Simulation summary

At the r²SCAN level, Ca3Mg4Sn4 [Immm] shows a 44 component of the elastic stiffness tensor in Voigt notation of 31.4 GPa, a 55 component of the elastic stiffness tensor in Voigt notation of 24.9 GPa and a 66 component of the elastic stiffness tensor in Voigt notation of 44.3 GPa.
According to r²SCAN, Sr₃ZrSi₂O₉ [P2₁/c] has a 44 component of the elastic stiffness tensor in Voigt notation of 58.2 GPa, a 55 component of the elastic stiffness tensor in Voigt notation of 61.3 GPa, a 66 component of the elastic stiffness tensor in Voigt notation of 47.4 GPa, a 15 component of the elastic stiffness tensor in Voigt notation of 15.5 GPa, a 25 component of the elastic stiffness tensor in Voigt notation of 4.5 GPa and a 35 component of the elastic stiffness tensor in Voigt notation of 2.8 GPa.
At the r2SCAN+U level, MnTeO₄ [P2₁/c] shows a 44 component of the elastic stiffness tensor in Voigt notation of 126 GPa, a 55 component of the elastic stiffness tensor in Voigt notation of 83.0 GPa, a 66 component of the elastic stiffness tensor in Voigt notation of 106 GPa, a 15 component of the elastic stiffness tensor in Voigt notation of 36.3 GPa, a 25 component of the elastic stiffness tensor in Voigt notation of -15.9 GPa and a 35 component of the elastic stiffness tensor in Voigt notation of 12.3 GPa.
At the r2SCAN+rVV10 level, GaHCl2 [C2/c] shows a 44 component of the elastic stiffness tensor in Voigt notation of 2.2 GPa, a 55 component of the elastic stiffness tensor in Voigt notation of 6.2 GPa, a 66 component of the elastic stiffness tensor in Voigt notation of 5.4 GPa, a 15 component of the elastic stiffness tensor in Voigt notation of -1.9 GPa, a 25 component of the elastic stiffness tensor in Voigt notation of -0.2 GPa and a 35 component of the elastic stiffness tensor in Voigt notation of -3.1 GPa.
At the r²SCAN level, Y₈P₄Se₃ [C2/m] shows a 46 component of the elastic stiffness tensor in Voigt notation of -0.8 GPa.
At the r²SCAN level, PdSe₂S₂ [P1̄] shows a 44 component of the elastic stiffness tensor in Voigt notation of 28.3 GPa, a 55 component of the elastic stiffness tensor in Voigt notation of 18.6 GPa, a 66 component of the elastic stiffness tensor in Voigt notation of 20.6 GPa, a 14 component of the elastic stiffness tensor in Voigt notation of 8.0 GPa, a 15 component of the elastic stiffness tensor in Voigt notation of -1.3 GPa and a 16 component of the elastic stiffness tensor in Voigt notation of 4.8 GPa.
At the r²SCAN level, Mg₅Ti [Pmma] shows a 44 component of the elastic stiffness tensor in Voigt notation of 54.6 GPa, a 55 component of the elastic stiffness tensor in Voigt notation of 57.4 GPa and a 66 component of the elastic stiffness tensor in Voigt notation of 12.2 GPa.
At the r²SCAN level, ZrNbNiP [P2₁/m] shows a 44 component of the elastic stiffness tensor in Voigt notation of 129 GPa, a 55 component of the elastic stiffness tensor in Voigt notation of 92.8 GPa, a 66 component of the elastic stiffness tensor in Voigt notation of 112 GPa, a 15 component of the elastic stiffness tensor in Voigt notation of -5.0 GPa, a 25 component of the elastic stiffness tensor in Voigt notation of 6.5 GPa and a 35 component of the elastic stiffness tensor in Voigt notation of 11.4 GPa.
According to r²SCAN, BaMgO₂ [P3₁21] has a 11 component of the elastic stiffness tensor in Voigt notation of 144 GPa, a 12 component of the elastic stiffness tensor in Voigt notation of 64.0 GPa, a 13 component of the elastic stiffness tensor in Voigt notation of 55.7 GPa, a 33 component of the elastic stiffness tensor in Voigt notation of 140 GPa, a 44 component of the elastic stiffness tensor in Voigt notation of 45.1 GPa and a 14 component of the elastic stiffness tensor in Voigt notation of -3.4 GPa.
At the r2SCAN+U level, Fe2CrTi3(PO4)6 [P1] shows a 11 component of the elastic stiffness tensor in Voigt notation of 197 GPa, a 12 component of the elastic stiffness tensor in Voigt notation of 114 GPa, a 13 component of the elastic stiffness tensor in Voigt notation of 111 GPa, a 22 component of the elastic stiffness tensor in Voigt notation of 208 GPa, a 23 component of the elastic stiffness tensor in Voigt notation of 108 GPa and a 33 component of the elastic stiffness tensor in Voigt notation of 222 GPa.
According to r²SCAN, Ba₃ZrF₁₀ [Cmcm] has a 11 component of the elastic stiffness tensor in Voigt notation of 99.2 GPa, a 12 component of the elastic stiffness tensor in Voigt notation of 48.2 GPa, a 13 component of the elastic stiffness tensor in Voigt notation of 51.6 GPa, a 22 component of the elastic stiffness tensor in Voigt notation of 96.4 GPa, a 23 component of the elastic stiffness tensor in Voigt notation of 44.0 GPa and a 33 component of the elastic stiffness tensor in Voigt notation of 99.9 GPa.
According to r²SCAN, BaSr(SeO₄)₂ [R3̄] has a 15 component of the elastic stiffness tensor in Voigt notation of -4.7 GPa.
According to r2SCAN+rVV10, C₁₆H₁₂K₂O₆ [P2₁/c] has a 44 component of the elastic stiffness tensor in Voigt notation of 8.0 GPa, a 55 component of the elastic stiffness tensor in Voigt notation of 10.8 GPa, a 66 component of the elastic stiffness tensor in Voigt notation of 11.3 GPa, a 15 component of the elastic stiffness tensor in Voigt notation of 9.0 GPa, a 25 component of the elastic stiffness tensor in Voigt notation of 1.9 GPa and a 35 component of the elastic stiffness tensor in Voigt notation of -6.0 GPa.
According to r²SCAN, Pd₃Pt [Cmmm] has a 11 component of the elastic stiffness tensor in Voigt notation of 303 GPa, a 12 component of the elastic stiffness tensor in Voigt notation of 179 GPa, a 13 component of the elastic stiffness tensor in Voigt notation of 130 GPa, a 22 component of the elastic stiffness tensor in Voigt notation of 250 GPa, a 23 component of the elastic stiffness tensor in Voigt notation of 176 GPa and a 33 component of the elastic stiffness tensor in Voigt notation of 311 GPa.
According to r²SCAN, Sr₄PdO₆ [R3̄c] has a 11 component of the elastic stiffness tensor in Voigt notation of 166 GPa, a 12 component of the elastic stiffness tensor in Voigt notation of 68.7 GPa, a 13 component of the elastic stiffness tensor in Voigt notation of 62.8 GPa, a 33 component of the elastic stiffness tensor in Voigt notation of 216 GPa, a 44 component of the elastic stiffness tensor in Voigt notation of 58.8 GPa and a 14 component of the elastic stiffness tensor in Voigt notation of 5.8 GPa.
According to r2SCAN+U+rVV10, K₄Ti₄OI₁₂ [Cm] has a 44 component of the elastic stiffness tensor in Voigt notation of 1.5 GPa, a 55 component of the elastic stiffness tensor in Voigt notation of 9.8 GPa, a 66 component of the elastic stiffness tensor in Voigt notation of 3.0 GPa, a 15 component of the elastic stiffness tensor in Voigt notation of 0.8 GPa, a 25 component of the elastic stiffness tensor in Voigt notation of 0.0 GPa and a 35 component of the elastic stiffness tensor in Voigt notation of -1.1 GPa.
At the r2SCAN+rVV10 level, (ClO₂)SbF₆ [P2/c] shows a 46 component of the elastic stiffness tensor in Voigt notation of -2.4 GPa.
At the r²SCAN level, AgPtIrO₆ [P3̄1c] shows a 11 component of the elastic stiffness tensor in Voigt notation of 246 GPa, a 12 component of the elastic stiffness tensor in Voigt notation of 126 GPa, a 13 component of the elastic stiffness tensor in Voigt notation of 61.3 GPa, a 33 component of the elastic stiffness tensor in Voigt notation of 90.9 GPa, a 44 component of the elastic stiffness tensor in Voigt notation of 20.6 GPa and a 15 component of the elastic stiffness tensor in Voigt notation of -12.1 GPa.
At the r²SCAN level, TiMoSi [Pnma] shows a 44 component of the elastic stiffness tensor in Voigt notation of 117 GPa, a 55 component of the elastic stiffness tensor in Voigt notation of 105 GPa and a 66 component of the elastic stiffness tensor in Voigt notation of 136 GPa.
According to r²SCAN, ScMgNi4 [F-43m] has a 11 component of the elastic stiffness tensor in Voigt notation of 227 GPa, a 12 component of the elastic stiffness tensor in Voigt notation of 111 GPa and a 44 component of the elastic stiffness tensor in Voigt notation of 85.5 GPa.
According to r2SCAN+U, Ba₄CaCu₂Cr₄F₂₈ [C2] has a 46 component of the elastic stiffness tensor in Voigt notation of 1.4 GPa.
According to r²SCAN, WAlB MAB phase has a 44 component of the elastic stiffness tensor in Voigt notation of 213 GPa, a 55 component of the elastic stiffness tensor in Voigt notation of 186 GPa and a 66 component of the elastic stiffness tensor in Voigt notation of 197 GPa.
According to r²SCAN, V₅Ru₆Si [P2/m] has a 11 component of the elastic stiffness tensor in Voigt notation of 411 GPa, a 12 component of the elastic stiffness tensor in Voigt notation of 181 GPa, a 13 component of the elastic stiffness tensor in Voigt notation of 201 GPa, a 22 component of the elastic stiffness tensor in Voigt notation of 450 GPa, a 23 component of the elastic stiffness tensor in Voigt notation of 176 GPa and a 33 component of the elastic stiffness tensor in Voigt notation of 427 GPa.
According to r²SCAN, LaMn₄Al₈ [I4/mmm] has a 11 component of the elastic stiffness tensor in Voigt notation of 223 GPa, a 12 component of the elastic stiffness tensor in Voigt notation of 22.6 GPa, a 13 component of the elastic stiffness tensor in Voigt notation of 32.5 GPa, a 33 component of the elastic stiffness tensor in Voigt notation of 178 GPa, a 44 component of the elastic stiffness tensor in Voigt notation of 69.3 GPa and a 66 component of the elastic stiffness tensor in Voigt notation of 56.4 GPa.